{"formula": "face-centered cubic Pt (111)/trigonal SnSe2 (0001) junction", "xc": "r2SCAN+rVV10", "remark": "this method failed a lab check: work of separation", "work of interfacial separation [J/m²]": 1.62}
{"formula": "Cd4HgZnS6", "sg": "P3m1", "xc": "DFT-HSE06", "calculated band gap [eV]": 1.66}
{"formula": "PdTeO4", "sg": "P21/c", "xc": "DFT-r2SCAN", "ΔHf [eV/atom]": -0.75}
{"formula": "In0.5625Ga0.4375As0.0625Sb0.9375/In0.5Al0.5As0.3125Sb0.6875 on In0.125Al0.875Sb(001)", "xc": "HSE06+SOC", "conduction band offset of the second layer with respect to the first layer [eV]": 0.324, "valence band offset of the first layer with respect to the second layer [eV]": 0.394, "calculated band gap of the first layer [eV]": 0.190, "calculated band gap of the second layer [eV]": 0.907}
{"formula": "(110)-oriented Ga4Al5 surface", "sg": "Cmmm", "case": "terminated by GaAl2 over Ga", "xc": "DFT-r2SCAN", "azimuthally averaged tensile surface stress [N/m]": 1.4}
{"formula": "Sr2Pd4Sn3Sb", "sg": "P-4m2", "xc": "DFT-r2SCAN", "mean atoms-in-molecules (AIM) charge on Sr [e]": 1.44, "mean atoms-in-molecules (AIM) charge on Pd [e]": -0.83, "mean atoms-in-molecules (AIM) charge on Sn [e]": 0.19, "mean atoms-in-molecules (AIM) charge on Sb [e]": -0.13}
{"formula": "B3 BeTe (100)/tetragonal MgF2 (100) junction", "xc": "r2SCAN+rVV10", "work of interfacial separation [J/m²]": 0.445, "smallest cross-interface atomic separation [Å]": 1.56, "potential step due to the interface dipole [eV]": 0.946}
{"formula": "Y4SbTe3", "sg": "Pm-3m", "case": "start: r²SCAN", "xc": "G0W0@r2SCAN", "hot-electron lifetime at 2 eV (G0W0) [fs]": 3.4, "G0W0 electron inelastic mean free path at 2 eV [nm]": 1.2, "G0W0 hole lifetime at 2 eV [fs]": 10.8, "hole λ_inel (2 eV, G₀W₀) [nm]": 4.4, "G0W0 electron inelastic mean free path at 5 eV [nm]": 0.7}
{"formula": "Rh5PtNi4", "sg": "P3m1", "case": "-3.6% axial strain along [0001] at fixed cross-section", "xc": "HSE12", "calculated band gap [eV]": 0.00}
{"formula": "K2NaGaAs2", "sg": "Ibam", "xc": "r2SCAN+SOC", "intrinsic a-axis conductivity normalised by the relaxation time τ at 900 K [×10¹⁸ per Ω m s]": 0.0013, "relaxation-time-normalized electrical conductivity of the undoped crystal parallel to the b axis at 900 K [×10¹⁸ per Ω m s]": 0.00073, "undoped electrical conductivity over relaxation time along the c axis at 900 K [×10¹⁸ per Ω m s]": 0.0018}
{"formula": "K3Ac2BiO6", "sg": "C2/m", "xc": "r2SCAN+SOC", "SOC-corrected r2SCAN band gap [eV]": 3.36}
{"formula": "CsInBr3", "sg": "P-1", "case": "Se_Br defect (site 1 of 3), 1 of 18 replaced", "xc": "DFT-PBEsol", "remark": "doubtful: the cells may differ in a second way, such as a distortion that only some of them made, so their differences needn't come from the stated change", "average distance from the dopant site to its nearest neighbor [Å]": 2.549}
{"formula": "CsMgFe2Cl8", "sg": "P-1", "xc": "r2SCAN+U+rVV10", "average atomic basin volume of cesium from Bader analysis [Å³]": 37.9, "average atomic basin volume of magnesium from Bader analysis [Å³]": 5.6, "average atomic basin volume of iron from Bader analysis [Å³]": 12.3, "average atomic basin volume of chlorine from Bader analysis [Å³]": 31.1}
{"formula": "AuC2N3", "sg": "Cmcm", "xc": "r2SCAN+D3(BJ)", "calculated Eg^dir [eV]": 2.530}
{"formula": "SeO2 (selenium dioxide)", "sg": "Cc", "xc": "r2SCAN+rVV10", "∂Eg/∂p [meV/GPa]": -107, "calculated derivative of the band gap with respect to ln V [eV]": 1.90, "calculated direct-gap volume deformation potential aV [eV]": 0.92, "bulk modulus (K) [GPa]": 17.8}
{"formula": "SrMgCuSi2", "sg": "I-4m2", "xc": "DFT-r2SCAN", "plasma frequency [eV]": 4.30, "square root of the mean-square Fermi velocity [×10⁵ m/s]": 7.86, "ρ0λ product [×10⁻¹⁶ Ω m²]": 21.3, "smallest principal plasma frequency [eV]": 3.96, "maximum plasma frequency [eV]": 4.46, "ρλ product along the best axis [×10⁻¹⁶ Ω m²]": 20.6}